Simulation summary

Calculations on Ta₂Co₂Al (No. 127) with PBEsol+DMFT yield a γ of 8.865 mJ/(mol K²).
With r2SCAN, we obtain for Y₃Al₅ (No. 62) an energy above the convex hull of 48 meV/atom, an atomisation energy per atom of 4.30 eV atom⁻¹, a total DOS at the Fermi energy of 0.52 per eV per atom, a bare Sommerfeld coefficient of 9.76 mJ/(mol K²) and a mass density of 3.78 g/cc.
Calculations on Ta2SnB (P63/mmc) with r2SCAN yield an energy above the convex hull of 58 meV/atom, an atomisation energy per atom of 6.76 eV atom⁻¹, a total DOS at the Fermi energy of 0.48 per eV per atom, a bare Sommerfeld coefficient of 4.48 mJ/(mol K²), a mass density of 12.63 g/cc and a formation energy per atom including spin-orbit coupling of -0.426 eV atom⁻¹.
Calculations on TiAlGe (No. 63) with r2SCAN yield an energy above the convex hull of 46 meV/atom, an atomisation energy per atom of 4.50 eV atom⁻¹, a total DOS at the Fermi energy of 0.39 per eV per atom, a bare Sommerfeld coefficient of 2.76 mJ/(mol K²) and a mass density of 5.20 g/cc.
Calculations on ZrNbCN (No. 51) (+1% equibiaxial strain in (001)) with PBEsol+DMFT yield a γ of 1.860 mJ/(mol K²).
Calculations on Zr₂Pt₉Ga (No. 123) with r2SCAN yield an energy above the convex hull of 0.0 meV/atom, an atomisation energy per atom of 6.36 eV atom⁻¹, a total DOS at the Fermi energy of 0.33 per eV per atom, a bare Sommerfeld coefficient of 9.2 mJ/(mol K²), a mass density of 17.55 g/cc and a formation energy per atom including spin-orbit coupling of -0.880 eV atom⁻¹.
Calculations on Zr₅TiZn₆ (No. 65) with r2SCAN yield an energy above the convex hull of 15 meV/atom, an atomisation energy per atom of 3.79 eV atom⁻¹, a total DOS at the Fermi energy of 0.18 per eV per atom, a bare Sommerfeld coefficient of 5.2 mJ/(mol K²) and a mass density of 6.95 g/cc.
With r2SCAN, we obtain for MnNi₁₄Cu (No. 123) an energy above the convex hull of 24 meV/atom, an atomisation energy per atom of 4.54 eV atom⁻¹, a total DOS at the Fermi energy of 1.00 per eV per atom, a bare Sommerfeld coefficient of 37.8 mJ/(mol K²) and a mass density of 9.09 g/cc.